First-principles data

r2SCAN+U predicts that the scandium tungsten oxide ScWO4 (space group P2_1/c) has a unit cell volume (12 atoms) of 140.9 Å³ and a volume per atom of 11.74 Å³.

r2SCAN+rVV10 gives PaI3Cl (space group C2/m) a cell volume of 850.0 Å³ and a number of atoms in the cell of 20.

DFT-r2SCAN gives the lanthanum copper phosphide La3Cu3P4 (space group R-3m) a volume of the conventional unit cell (hexagonal axes, Z = 3) of 618.0 Å³.

DFT-r2SCAN gives IrCoNi2Al4 (space group I4mm) a cell volume (Z = 2) of 194.4 Å³.

DFT-PBEsol predicts that Pt5Pd (space group Cmmm) has a volume of the unit cell (12 atoms) of 179.2 Å³ and a volume per atom of 14.93 Å³.

optB88-vdW gives LiGaS2 (space group I-42d) a volume of the unit cell of 325.6 Å³, a number of atoms in the cell of 16 and a volume per atom of 20.35 Å³.

PBE+D3(BJ) predicts that L12 InAg3 has a volume of the unit cell (Z = 1) of 72.06 Å³.

DFT-PBEsol predicts that B20 NiSi (space group P213) has a unit cell volume of 89.69 Å³ and a number of atoms in the cell of 8.

HISS predicts that LaPd2Al intermetallic (space group R-3m) has a cell volume (hexagonal axes) of 251.1 Å³ and a number of formula units Z of 3.

optB86b-vdW gives the platinum germanide Pt8Ge (space group I4/mmm) a cell volume V (18 atoms) of 276.6 Å³ and a volume per atom of 15.36 Å³.

r2SCANh predicts that the copper oxide Cu11O12 (space group C2/m) has a volume of the conventional unit cell (Z = 2) of 487.1 Å³.

DFT-PBEsol gives Mo5CoPd3Pt intermetallic (space group Pmm2) a cell volume V of 143.4 Å³ and a number of formula units Z of 1.